At the r²SCAN+D4 level, SCl3F3 (No. 82) shows a unit cell volume of 1397 Å³ and a number of formula units Z of 8.